Q: What does DFT (PBEsol) give for IrRhCo2 [P2/m]?
A: The unit cell volume is 50.92 Å³ and the number of atoms in the cell is 4.

Q: What does DFT (PBE) give for Pt2PdSi [Pnma]?
A: The unit cell volume (Z = 4) is 240.3 Å³ and the volume per atom is 15.02 Å³.

Task: estimate the PET-OMat-S (machine-learned potential) result for Al4P2AsSb [R3m].
Answer: unit cell volume (hexagonal axes) 566.8 Å³ and number of atoms in the cell 24

Task: estimate the AM05 result for Ti2RuCu [P4mm].
Answer: cell volume 56.41 Å³ and number of atoms in the cell 4